Zr2Cu7 [C2/m, no. 12] by DFT-r2SCAN -> bulk modulus 152 GPa
HgC12N6H8Cl2 [P-1, no. 2] by r2SCAN+rVV10 -> elastic constant C45 -1.7 GPa, elastic constant C46 1.3 GPa, elastic constant C56 -1.4 GPa